First-principles data

DFT (r2SCAN) predicts that GaSn2Y3 (Pnma) has a volume of the conventional unit cell of 636.2 Å³, a number of atoms in the cell of 24 and a volume per atom of 26.51 Å³.

OFR2 predicts that Ru3Si2Ta (P4/mmm) has a volume of the conventional unit cell (Z = 1) of 80.22 Å³ and a volume per atom of 13.37 Å³.

r2SCAN+D3(BJ) predicts that C3H12BN (R3m) has a volume of the conventional unit cell (hexagonal axes) of 390.0 Å³ and a number of atoms in the cell of 51.

DFT (r2SCAN) predicts that monoclinic tungsten dioxide (P21/c) has a volume of the conventional unit cell (Z = 4) of 133.1 Å³.

SevenNet-0+D3(BJ) (machine-learned potential) gives lithium tungsten oxide-IV (C2/c) a volume of the conventional unit cell (28 atoms) of 295.7 Å³.

DFT (r2SCAN) gives IrMn3Ni2Si6 (C2/m) a volume of the conventional unit cell of 266.0 Å³ and a number of formula units Z of 2.

DFT (r2SCAN) predicts that Sc3CoGa2Al9 (P4/mmm) has a volume of the conventional unit cell (15 atoms) of 246.4 Å³.

r2SCAN+rVV10 gives O8SnTi3 (Cmmm) a volume of the conventional unit cell of 258.2 Å³ and a number of formula units Z of 2.

DFT (r2SCAN) predicts that SiSn (Pmma) has a volume of the conventional unit cell of 107.8 Å³, a number of formula units Z of 2 and a volume per atom of 26.95 Å³.

r2SCAN+rVV10 predicts that C4LiNa3O8 (P-1) has a volume of the conventional unit cell of 344.3 Å³, a number of atoms in the cell of 32 and a volume per atom of 10.76 Å³.

PET-MAD-S 1.6 (machine-learned potential) predicts that V2W7 (P-3m1) has a volume of the conventional unit cell of 138.7 Å³ and a number of atoms in the cell of 9.

DFT (r2SCAN) gives BaCu2O6Sr3 (Pmm2) a volume of the conventional unit cell of 182.0 Å³ and a number of atoms in the cell of 12.

DFT (r2SCAN) predicts that Li2ZnCl4 (dilithium tetrachlorozincate) (I-42m) has a volume of the conventional unit cell of 325.6 Å³, a number of formula units Z of 2 and a volume per atom of 23.26 Å³.

DFT-PBEsol predicts that Ga3Al2InSb3As3 (P1) has a volume of the conventional unit cell of 319.4 Å³ and a number of atoms in the cell of 12.

MACE-MPA-0 (machine-learned potential) predicts that As4BGa2In (Pmm2) has a volume of the conventional unit cell of 180.1 Å³, a number of atoms in the cell of 8 and a volume per atom of 22.51 Å³.

BEEF-vdW predicts that Ag2In3PdY3 (P-62m) has a volume of the conventional unit cell (9 atoms) of 211.4 Å³.

PET-OMat-S (machine-learned potential) gives InBr3 (indium(III) bromide) (R-3c) a volume of the conventional unit cell (hexagonal axes) of 754.6 Å³, a number of atoms in the cell of 24 and a volume per atom of 31.44 Å³.

DFT (r2SCAN) gives RbAlF4 (rubidium tetrafluoroaluminate) (P4/mbm) a volume of the conventional unit cell of 164.0 Å³ and a number of atoms in the cell of 12.

WC gives InBi2GaO6 (R3) a volume of the conventional unit cell (hexagonal axes) of 402.6 Å³, a number of atoms in the cell of 30 and a volume per atom of 13.42 Å³.

rev-vdW-DF2 predicts that BiGeSb3Te7 (P3m1) has a volume of the conventional unit cell of 384.4 Å³ and a number of atoms in the cell of 12.

DFT (LDA) predicts that Zn2SiGeP4 (I-4) has a volume of the conventional unit cell of 299.8 Å³, a number of atoms in the cell of 16 and a volume per atom of 18.74 Å³.

DFT-PBEsol predicts that AlNi4Si3Y2 (P-4m2) has a volume of the conventional unit cell of 147.6 Å³ and a number of atoms in the cell of 10.

r2SCAN0 predicts that GeK4P4S12 (C2/c) has a volume of the conventional unit cell of 2250 Å³ and a number of atoms in the cell of 84.

r2SCANh predicts that As2EuIn2 (P63/mmc) has a volume of the conventional unit cell (10 atoms) of 278.0 Å³.

r2SCAN+U predicts that F5FeMg (C2/c) has a volume of the conventional unit cell of 343.6 Å³, a number of formula units Z of 4 and a volume per atom of 12.27 Å³.

RPBE predicts that mullite-type BiMn2O5 has a volume of the conventional unit cell of 391.4 Å³ and a number of formula units Z of 4.

HSEsol predicts that AlIRb2S2 (C2/m) has a volume of the conventional unit cell of 970.1 Å³, a number of atoms in the cell of 24 and a volume per atom of 40.42 Å³.

HSE12 gives Ge4NiPdRu2 (Pm) a volume of the conventional unit cell of 116.1 Å³ and a number of atoms in the cell of 8.

DFT-PBE predicts that HgPb2S2Te (I4mm) has a volume of the conventional unit cell of 357.2 Å³ and a number of formula units Z of 2.

DFT-PBEsol gives Fe2Sb (P4/nmm) a volume of the conventional unit cell (6 atoms) of 90.14 Å³.

r2SCAN+U+rVV10 predicts that CoI4Rb2 (P21/m) has a volume of the conventional unit cell of 589.5 Å³ and a number of atoms in the cell of 14.

SevenNet-0 (machine-learned potential) gives Ag2Cu3Pt (Pmmm) a volume of the conventional unit cell (Z = 1) of 88.00 Å³.